Computed values

Task: estimate the DFT-r2SCAN result for monoclinic Y6C2NTe3(010) surface [C2/m, monoclinic] (16.9 Å film).
Answer: average distance from each atom to its closest neighbor 2.594 Å, film thickness (nucleus to nucleus) 16.32 Å and shortest nearest-neighbor distance 2.295 Å

Task: estimate the r2SCAN+rVV10 shifted to the HSE06 gap result for monoclinic C16H18N4S2 [P21/c, monoclinic].
Answer: direct absorption onset at α = 1 μm⁻¹ 3.07 eV, calculated absorption onset energy minus bandgap 0.04 eV, direct absorption onset at α = 10 μm⁻¹ 3.77 eV, coefficient of direct absorption for 589 nm light 0.00 per μm and ideal solar cell efficiency for a 0.5 μm thick absorber with direct absorption only 2.1 %

Task: estimate the LAK result for tetragonal MgZnSi2P4 [I-4, tetragonal].
Answer: magnetization M 0.00 Bohr magnetons per atom

Task: estimate the r2SCAN+rVV10 result for Al2Te2Se [Imm2].
Answer: r.m.s. amplitude of vibration of aluminum parallel to the a axis at 298 K 0.112 Å, rms displacement of Al along the b axis at 298 K 0.108 Å, root mean square atomic displacement (Al, ∥ c, 298 K) 0.115 Å, r.m.s. amplitude of vibration of tellurium parallel to the a axis at 298 K 0.103 Å, rms displacement of Te along the b axis at 298 K 0.107 Å and root mean square atomic displacement (Te, ∥ c, 298 K) 0.111 Å